Computed values

At the PBE+U level, GdFe6Ge5Si (Cmcm) shows a volume of the unit cell (Z = 4) of 731.1 Å³ and a volume per atom of 14.06 Å³.

At the optB88-vdW level, TaNbWMo (P4mm, no. 99) shows a cell volume of 67.64 Å³, a number of formula units Z of 1 and a volume per atom of 16.91 Å³.

At the r2SCAN meta-GGA level, Nb2Co21B6 (Fm-3m, no. 225) shows a unit cell volume of 1143 Å³, a number of formula units Z of 4 and a volume per atom of 9.850 Å³.

According to DFT (PBEsol), KNa2TlBr4 (P2/m, no. 10) has a unit cell volume (Z = 1) of 243.8 Å³.